We ran r2SCAN+U on Ce$_{3}$UO$_{8}$ [R$\bar{3}$m, #166] and found that its theoretical E$_{g}$ is 0.00 eV.
We ran TPSSh on Cd$_{6}$Te$_{5}$Se [Cm, #8] ((010) in-plane biaxial strain of +0.75%) and found that its theoretical E$_{g}$ is 1.21 eV.
We ran HSE06 on CsK$_{2}$InBr$_{6}$ [R3, #146] and found that its theoretical E$_{g}$ is 4.10 eV.
Measurements on unstrained MgTiO3 (geikielite, R-3) find a band gap of 3.7 eV. When MgTiO$_{3}$ [Cmcm, #63] (using the MgSiO$_{3}$ cell parameters) is calculated with WC, the theoretical E$_{g}$ is 1.46 eV.
Experimentally, unstrained GaN (phase not stated) has a band gap of 3.5 eV (direct, at low temperature). We ran r2SCAN+D3(BJ) on GaN [R3m, #160] (using the AlN cell parameters) and found that its theoretical E$_{g}$ is 2.89 eV.
In the lab, PtS (P42/mmc) shows an optical gap of 0.8 eV (300 K, direct). When tetragonal PtS (at the r2SCAN geometry) is calculated with G₀W₀@PBE, the theoretical E$_{g}$ is 1.29 eV.
When BaV$_{2}$HfO$_{6}$ [P4/mmm, #123] is calculated with PBEsol, the theoretical E$_{g}$ is 0.00 eV.
We ran DD-r2SCANH with spin-orbit coupling on K3Nb2AsSe11 [Cc] (on the r2SCAN+rVV10 structure) and found that its theoretical E$_{g}$ is 2.15 eV.
When InGa$_{4}$P$_{4}$Sb [R3m, #160] is calculated with vdW-DF3-opt2, the theoretical E$_{g}$ is 0.00 eV.
When TaNi$_{2}$TeSe$_{2}$ [P2$_{1}$/m, #11] is calculated with r2SCAN+rVV10, the theoretical E$_{g}$ is 0.00 eV.
We ran PBE0 on ordered Cs$_{0.5}$K$_{1.5}$S [P$\bar{4}$m2, #115] and found that its theoretical E$_{g}$ is 3.58 eV.
We ran HSE06 on CuCr4SnSe8 [F-43m] and found that its theoretical E$_{g}$ is 0.00 eV.
When CoAl$_{2}$ [Fm$\bar{3}$m, #225] is calculated with HSE06, the theoretical E$_{g}$ is 0.00 eV.
When A15 Mo$_{3}$Sn (-3% equibiaxial strain in (001), other strain components zero) is calculated with LDA, the theoretical E$_{g}$ is 0.00 eV.
We ran r2SCAN on Y$_{3}$Ag$_{3}$TeS$_{8}$ [R$\bar{3}$m, #166] and found that its theoretical E$_{g}$ is 1.65 eV.
We ran r2SCAN+rVV10 on Tl$_{3}$O(OH) [C2/m, #12] and found that its theoretical E$_{g}$ is 0.88 eV.
We ran r2SCAN on K2GaIO6 [Fm-3m] and found that its theoretical E$_{g}$ is 0.00 eV.
When Mg$_{5}$ZnO$_{6}$ [P$\bar{6}$m2, #187] ((11$\bar{2}$0) in-plane biaxial strain of -1%) is calculated with DD-r2SCANH, the theoretical E$_{g}$ is 6.04 eV.
We ran HSE06 on Ba$_{3}$SrGe$_{2}$O$_{8}$ [P$\bar{3}$m1, #164] and found that its theoretical E$_{g}$ is 5.82 eV.
When FrLiNd$_{2}$O$_{4}$ [Cmcm, #63] is calculated with HSE06 (remark: 4f levels left out), the theoretical E$_{g}$ is 4.51 eV.
We ran r2SCAN+D3(BJ)+SOC on Mg$_{3}$Lu$_{4}$Al [P4/mmm, #123] ((001) in-plane biaxial strain of -1.2%) and found that its theoretical E$_{g}$ is 0.00 eV.
When CdBiAsO$_{5}$ [P$\bar{1}$, #2] (+3% equibiaxial strain in (001), other strain components zero) is calculated with HSE06, the theoretical E$_{g}$ is 4.45 eV.
We ran HSE06 on K3Tl3CrBr8 [C2/m] and found that its theoretical E$_{g}$ is 2.87 eV.
When hexagonal CoNiP [P$\bar{6}$2m, #189] is calculated with r2SCAN, the theoretical E$_{g}$ is 0.00 eV.
We ran HSE06 on Zn$_{4}$Sb$_{2}$Te$_{3}$ [P222$_{1}$, #17] and found that its theoretical E$_{g}$ is 1.70 eV.
Measurements on Cd0.75Hg0.25Te (alloy, F-43m) find an optical gap of 1.03 eV (film, electrodeposited, annealed at 300 C, optical absorption). We ran evGW0@r2SCAN on ordered Cd$_{0.75}$Hg$_{0.25}$Te [R3m, #160] ([1$\bar{1}$00] axis strained uniaxially by +0.75%) and found that its theoretical E$_{g}$ is 0.92 eV.
When NbIr2Al6 [Fmmm] is calculated with mBEEF, the theoretical E$_{g}$ is 0.00 eV.
We ran HSE06 on rutile PdO$_{2}$ and found that its theoretical E$_{g}$ is 0.43 eV.
We ran r2SCAN+rVV10 on C$_{8}$H$_{7}$ClO$_{3}$ [P2$_{1}$, #4] and found that its theoretical E$_{g}$ is 4.13 eV.
We ran HSE06 on C$_{14}$H$_{14}$MnN$_{10}$ [P2$_{1}$/c, #14] and found that its theoretical E$_{g}$ is 1.92 eV.
We ran r2SCAN on Co2CuGe2 [Pmma] and found that its theoretical E$_{g}$ is 0.00 eV.
We ran r2SCAN on RbSeO2Cl [P21/m] and found that its theoretical E$_{g}$ is 2.36 eV.